First-principles data

compound; symmetry; method; remark; result
InBi2Ga3N6; P31m; DFT-PBEsol; -; "cell volume V 176.4 Å³; number of atoms in the cell 12"
rhombohedral SrCs2S2O8; R-3m, no. 166; DFT (r2SCAN); -; unit cell volume (hexagonal axes, Z = 3) 650.2 Å³
monoclinic GeSi5N8; Pm, no. 6; PET-OMAD-S (machine-learned potential); -; "volume of the unit cell 151.0 Å³; number of atoms in the cell 14"
antiperovskite InLa3O; -; optB86b-vdW; -; "volume of the conventional unit cell (Z = 1) 128.1 Å³; volume per atom 25.62 Å³"
cubic HfMgF6; Fm-3m, no. 225; DFT (r2SCAN); -; conventional cell volume (32 atoms) 500.2 Å³
tetragonal CdAu2I4; I-42m, no. 121; r2SCAN+rVV10; -; "volume of the unit cell 493.8 Å³; number of formula units Z 2"
tetragonal InPdHf2; P4/mmm, no. 123; DFT-PBEsol; -; volume of the unit cell (4 atoms) 76.40 Å³
orthorhombic Sr23O26; Pmmm, no. 47; DFT (r2SCAN); -; cell volume (49 atoms) 854.1 Å³
monoclinic Y2Ba2O5; C2/m, no. 12; MACE-MPA-0 (machine-learned potential); -; "unit cell volume 323.3 Å³; number of atoms in the cell 18"
rhombohedral Hg2Cd3S4Se; R3m, no. 160; MACE-MPA-0+D3(BJ) (machine-learned potential); -; cell volume (hexagonal axes, 30 atoms) 789.5 Å³
hexagonal W2V2Ba6O17; P6_3/mmc, no. 194; DFT (r2SCAN); -; "cell volume V 834.3 Å³; number of atoms in the cell 54"
tetragonal Ni5NbTe2; I4/mmm, no. 139; r2SCAN+rVV10; -; "unit cell volume 266.7 Å³; number of atoms in the cell 16; volume per atom 16.67 Å³"
InGa6P7; I-4m2; GFN1-xTB (tight binding); -; unit-cell volume (28 atoms) 639.1 Å³
Mn3Co3Pt2; P4mm; DFT-PBE; not the ground state; unit cell volume (Z = 1) 106.9 Å³
orthorhombic InMnLa2S5; Cmc2_1, no. 36; DFT (r2SCAN); -; volume of the conventional unit cell (36 atoms) 824.4 Å³
monoclinic Mg2SbN3; C2/m, no. 12; hybrid DFT (HSE06); -; "volume of the conventional unit cell 254.4 Å³; number of formula units Z 4"
orthorhombic BaSbO2Cl; Cmcm, no. 63; MACE-MPA-0+D3(BJ) (machine-learned potential); -; unit cell volume (20 atoms) 418.9 Å³
trigonal Al5GaP3As3; P3m1, no. 156; DFT (r2SCAN); -; "unit cell volume 259.9 Å³; number of atoms in the cell 12; volume per atom 21.66 Å³"
hexagonal Pt2Nb3; P6_3/mmc, no. 194; hybrid DFT (HSE06); -; "unit cell volume (Z = 2) 190.7 Å³; volume per atom 19.07 Å³"
body-centered cubic strontium; -; DFT (LDA); -; volume of the unit cell (2 atoms) 95.18 Å³
tetragonal Be32V2Ta7Mg2C26; P4/mmm, no. 123; DFT-PBEsol; -; unit cell volume (69 atoms) 549.9 Å³
ScInSi2O7; C2; DFT (r2SCAN); -; "unit cell volume 258.7 Å³; number of atoms in the cell 22; volume per atom 11.76 Å³"
trigonal CdLiCsO2; P3m1, no. 156; MACE-MPA-0 (machine-learned potential); -; volume of the unit cell (5 atoms) 87.53 Å³
chalcopyrite copper aluminum disulfide; -; hybrid DFT (HSE06); -; conventional cell volume (Z = 4) 297.2 Å³